Computed values

According to r²SCAN, tetragonal NbMn3Pt12 intermetallic in P4/mmm has a states at the Fermi level of 0.64 per eV per atom.

At the r²SCAN level, Au6GaGe2 in C2/m shows a states at the Fermi level of 0.37 per eV per atom.

According to r²SCAN, rhombohedral La2Ni16In intermetallic in R3m has a states at the Fermi level of 1.01 per eV per atom.

According to r²SCAN, tetragonal ScHfRh2 intermetallic in P4/mmm has a states at the Fermi level of 0.65 per eV per atom.

According to r²SCAN, tetragonal LaMgZnIn2 intermetallic in I-4m2 has a states at the Fermi level of 0.28 per eV per atom.

At the r2SCAN+rVV10 level, triclinic VTeSe in P-1 shows a states at the Fermi level of 0.32 per eV per atom.

According to r²SCAN, tetragonal magnesium silver antimonide (MgAg6Sb) in P4/mmm has a states at the Fermi level of 0.32 per eV per atom.

According to r²SCAN, tetragonal nickel tin germanide (Ni12Sn3Ge) in P4/mmm has a states at the Fermi level of 0.43 per eV per atom.

According to r²SCAN, tetragonal NiAlON in P4/nmm has a states at the Fermi level of 0.15 per eV per atom.

At the r²SCAN level, PdCu2Au in I4/mmm shows a states at the Fermi level of 0.25 per eV per atom.

According to r²SCAN, tetragonal nickel aluminum germanide (Ni14AlGe) in P4/mmm has a states at the Fermi level of 1.14 per eV per atom.

According to r²SCAN, trigonal CoRh2 intermetallic in P-3m1 has a states at the Fermi level of 1.06 per eV per atom.

According to r²SCAN, tetragonal La2Mg2Ru intermetallic in I4/mmm has a states at the Fermi level of 0.72 per eV per atom.

At the r²SCAN level, rhombohedral YTa2Co9 intermetallic in R-3m shows a states at the Fermi level of 1.10 per eV per atom.

At the r2SCAN+rVV10 level, monoclinic LaSbAs2 in Cm shows a states at the Fermi level of 0.014 per eV per atom.

According to r²SCAN, orthorhombic V2Co3Ga3 intermetallic in Immm has a states at the Fermi level of 0.39 per eV per atom.